{"formula": "Rb2Sc9Te12", "sg": "P-31m", "xc": "r2SCAN meta-GGA", "atomic volume [Å³/atom]": 31.3}